Computed values

| Compound | Symmetry | Functional | Result |
|---|---|---|---|
| BaBiAu2Te2 | P-3m1 | optB86b-vdW | volume of the conventional unit cell 368.9 Å³; number of formula units Z 2; volume per atom 30.74 Å³ |
| TiSi3C4 | P3m1, No. 156 | DFT (PBEsol) | unit-cell volume 87.56 Å³; number of formula units Z 1 |
| PbSrHf2O6 | Amm2, No. 38 | DFT (r2SCAN) | unit cell volume (Z = 2) 283.4 Å³ |
| CeCo3B2 | P6/mmm | DFT (PBE) | cell volume V 66.30 Å³; number of formula units Z 1 |
| SrCaSn2O6 | P4/mmm, No. 123 | DFT (PBE) | volume of the unit cell 136.3 Å³; number of formula units Z 1; volume per atom 13.63 Å³ |
| HfIn4C4 | P-3m1 | DFT (PBEsol) | cell volume V (Z = 2) 278.8 Å³ |
| CuAgZnGeS4 | I-4, No. 82 | DFT (PBEsol) | unit-cell volume 311.9 Å³; number of atoms in the cell 16 |
| ordered Cd0.75Zn0.25S0.5Se0.5 | Cmm2, No. 35 | DFT (PBEsol) | conventional cell volume 396.1 Å³; number of atoms in the cell 16; volume per atom 24.76 Å³ |
| GaAlO3 | R32, No. 155 | DFT (r2SCAN) | unit cell volume (hexagonal axes) 272.1 Å³; number of atoms in the cell 30; volume per atom 9.070 Å³ |
| ordered GaSe0.5S0.5 | R3m, No. 160 | HSE06+D3(BJ) | unit cell volume (hexagonal axes) 532.3 Å³; number of atoms in the cell 24 |
| CsNa2CuO2 | Pnnm | DFT (r2SCAN) | conventional cell volume 226.1 Å³; number of formula units Z 2 |
| Hf7TiN4 | Imm2 | PET-MAD-S 1.6 (machine-learned potential) | unit cell volume 358.6 Å³; number of atoms in the cell 24 |